Crystal  Space group  Functional  Result
rhombohedral Pu7SbBr12  R-3, rhombohedral  r²SCAN+U  unit cell volume (hexagonal axes, 60 atoms) 2311 Å³
tetragonal InSnNi2  P4/mmm, tetragonal  optB88-vdW  unit cell volume 63.78 Å³; number of atoms in the cell 4